Simulation summary

Pd2CuSn [P4/mmm]
functional: PET-OMat-S (machine-learned potential)
unit cell volume: 63.15 Å³
number of formula units Z: 1

WMo [Cmmm]
functional: DFT (PBEsol)
volume of the conventional unit cell: 62.04 Å³
number of atoms in the cell: 4

Cr4AgZnTe5Se3 [Cm]
functional: DFT (PBEsol)
conventional cell volume (Z = 2): 656.4 Å³
volume per atom: 23.44 Å³

ScGaO3 [I4/mcm]
functional: DFT (PBE)
unit cell volume (20 atoms): 213.3 Å³

ZrTiAg2In2 [P-4m2]
functional: DFT (PBEsol)
volume of the conventional unit cell: 127.3 Å³
number of formula units Z: 1

SiIn [I-4m2]
functional: PET-OMat-S (machine-learned potential)
unit cell volume: 86.46 Å³
number of atoms in the cell: 4

WMoRu4Ag2 [Amm2]
functional: DFT (PBEsol)
volume of the conventional unit cell: 232.0 Å³
number of atoms in the cell: 16

rock-salt tantalum monoxide
functional: SevenNet-0 (machine-learned potential)
volume of the unit cell: 91.56 Å³
number of atoms in the cell: 8

GaAsTe2 [R-3m]
functional: MS2
cell volume V (hexagonal axes, Z = 3): 297.9 Å³

MgZnO2 [Cm]
functional: DFT (PBEsol)
unit-cell volume: 378.5 Å³
number of formula units Z: 8

BaTaO3 [Pm-3m]
functional: DFT (PBEsol)
conventional cell volume (Z = 1): 67.96 Å³

potassium hexabromostannate [P4/mnc]
functional: DFT (PBE)
unit cell volume (Z = 2): 639.4 Å³

cadmium diphosphide [Pna2_1]
functional: r2SCAN+rVV10
conventional cell volume: 277.1 Å³
number of atoms in the cell: 12

Na11Bi4 [Pm]
functional: DFT (r2SCAN)
conventional cell volume (15 atoms): 483.4 Å³

CaCu2O2 [I4_1/amd]
functional: DFT (r2SCAN)
cell volume: 261.2 Å³
number of atoms in the cell: 20

ZnInAlTe4 [I-4]
functional: DFT (PBEsol)
cell volume (Z = 2): 439.1 Å³

CaAgCoF6 [P-1]
functional: r2SCAN+U
volume of the conventional unit cell (18 atoms): 239.8 Å³

Ni2CuAl [Pmm2]
functional: DFT (PBEsol)
unit cell volume: 45.47 Å³
number of formula units Z: 1
volume per atom: 11.37 Å³

SiBr2 [P-1]
functional: r2SCAN+D4
cell volume V: 388.9 Å³
number of formula units Z: 4

Au4Ag4Ge [I4/mmm]
functional: MACE-MPA-0 (machine-learned potential)
unit cell volume: 324.9 Å³
number of formula units Z: 2

Li2AlRhS4 [P2_1/m]
functional: DFT (r2SCAN)
unit cell volume: 272.5 Å³
number of formula units Z: 2

AuAsTe2 [P3m1]
functional: hybrid DFT (HSE06)
unit cell volume: 111.4 Å³
number of atoms in the cell: 4

LaAgSb [P6_3/mmc]
functional: N12
cell volume (Z = 2): 152.7 Å³

molybdenum tribromide [Fddd]
functional: r2SCAN+U+rVV10
unit cell volume (Z = 16): 1860 Å³
volume per atom: 29.06 Å³

AgIn2SnBi [P3m1]
functional: MACE-MPA-0 (machine-learned potential)
volume of the unit cell (5 atoms): 143.4 Å³
volume per atom: 28.68 Å³

Na3ScBr6 [P2_1/c]
functional: r2SCAN+rVV10
conventional cell volume: 542.2 Å³
number of formula units Z: 2

cubic ferrosoferric oxide
functional: AM05
cell volume: 565.0 Å³
number of atoms in the cell: 56
volume per atom: 10.09 Å³

La2Al2Sn [Cmcm]
functional: DFT (r2SCAN)
volume of the unit cell (Z = 4): 562.8 Å³

TlCeZnTe3 [Cmcm]
functional: r2SCAN+rVV10
cell volume (Z = 4): 797.8 Å³

YLuAl2O6 [P-3m1]
functional: SCAN
volume of the conventional unit cell: 114.7 Å³
number of formula units Z: 1

Ta4Ni3 [P6/mmm]
functional: BEEF-vdW
unit cell volume: 104.9 Å³
number of atoms in the cell: 7

AuInAg2 [P4/mmm]
functional: PET-OMat-S (machine-learned potential)
volume of the conventional unit cell (4 atoms): 77.35 Å³
volume per atom: 19.34 Å³